First-principles data

Crystal; Space group; Theory; Remark; Magnetic moment per formula unit [μB]
B4 Dy12 Pb3 Sn1; Im-3m, No. 229; DFT (r2SCAN); 4f moments left out; 0.00
Y3Mg2Ru; P4/mmm; optB86b-vdW; -; 0.00
Ga2 Hf2 Ti1; P4/mbm, No. 127; hybrid DFT (HSE06); other calculations of this phase find no net moment; 2.28
MgIrAl2; P4/mmm; r2SCAN+rVV10; -; 0.00
Cr1 O6 Sr1 Te1; P312, No. 149; DFT (r2SCAN); -; 0.00
B4 Mg1 Mn1; Pbam, No. 55; DFT (r2SCAN); -; 0.00
skutterudite LaOs4Sb12; -; DFT (LDA); -; 0.00
Cs1 Mo2 O8 Tb1; Pccm, No. 49; r2SCAN+rVV10; 4f moments left out; 0.00
BaRh12B6; R-3m; DFT (r2SCAN); -; 0.00
Cu3 Sb1 Se3; P212121, No. 19; r2SCAN+rVV10; -; 0.00
Br6 Cs2 Mn1 Pb1; P-3m1, No. 164; r2SCANh; other calculations of this phase find no net moment; 5.0
MnFe3PdB4; P42mc; DFT (r2SCAN); -; 0.00